DFT results

With PET-MAD-S 1.6 (machine-learned potential), we obtain for La3Pd4Ga4 (Immm) (remark: doubtful: it relaxed to a cell whose proportions differ from the given one's by over 8%) a cell volume of 475.5 Å³, a number of atoms in the cell of 22 and a volume per atom of 21.62 Å³. With GGA-PBEsol, we obtain for Zr3Ni4Sb4 (I-42m) a cell volume (22 atoms) of 432.7 Å³ and a volume per atom of 19.67 Å³. With N12, we obtain for chalcopyrite zinc tin diarsenide a cell volume (16 atoms) of 400.8 Å³. With GGA-PBE, we obtain for Ge3 Si1 (P-4m2) a cell volume of 91.91 Å³ and a number of formula units Z of 1.